{"compound": "MgLaNi2Si2", "space_group": "P-3m1, trigonal", "method": "PBEsol", "E_form [eV/atom]": -0.65}
{"compound": "Ba2Cu3ZnGe4", "space_group": "P-4m2", "method": "r²SCAN", "E_form [eV/atom]": -0.34}
{"compound": "MnSnF6", "space_group": "Fm-3m, cubic", "method": "r2SCAN+U", "E_form [eV/atom]": -2.84}
{"compound": "LaPt3Al2", "space_group": "P6/mmm, hexagonal", "method": "r²SCAN", "E_form [eV/atom]": -1.19}
{"compound": "Er2LuC2", "space_group": "P3m1, trigonal", "method": "r²SCAN", "E_form [eV/atom]": -0.51}
{"compound": "SrBaSb", "space_group": "I4/mmm, tetragonal", "method": "mBEEF", "remark": "doubtful: it includes the strain energy of another functional's geometry", "E_form [eV/atom]": -0.92}
{"compound": "GeAsSe", "space_group": "C2/m, monoclinic", "method": "r2SCAN+rVV10", "E_form [eV/atom]": -0.14}
{"compound": "CaAu4Ga4", "space_group": "P42/nmc, tetragonal", "method": "r²SCAN", "E_form [eV/atom]": -0.38}
{"compound": "TiTaNbIr", "space_group": "F-43m, cubic", "method": "PET-MAD-S 1.6 (machine-learned potential)", "E_form [eV/atom]": -0.47}
{"compound": "zincblende GaAs", "method": "r2SCAN+D4", "E_form [eV/atom]": -0.45, "measured": "formation enthalpy -0.369 eV/atom (298 K)"}
{"compound": "HgCr2S4", "space_group": "Fd-3m, cubic", "method": "PBEsol", "E_form [eV/atom]": -0.58}
{"compound": "Li3Y3VS8", "space_group": "R-3m, rhombohedral", "method": "r²SCAN", "E_form [eV/atom]": -1.85}
{"compound": "Ba3FeRuO8", "space_group": "R3m, rhombohedral", "method": "LDA", "remark": "doubtful: it includes the strain energy of another functional's geometry", "E_form [eV/atom]": -2.30}
{"compound": "ordered GeS1.25Te0.75", "space_group": "P3m1, trigonal", "method": "LDA", "remark": "doubtful: it includes the strain energy of another functional's geometry", "E_form [eV/atom]": -0.17}
{"compound": "Ga2(SeO4)3", "space_group": "R-3, rhombohedral", "method": "r²SCAN", "E_form [eV/atom]": -1.04, "measured": "Ga2(SeO4)3 (phase not stated): formation enthalpy -1908.4 kJ/mol (single crystal, 298 K, solution calorimetry)"}
{"compound": "Cs4InBr5", "space_group": "I4, tetragonal", "method": "r2SCAN+rVV10", "E_form [eV/atom]": -1.75}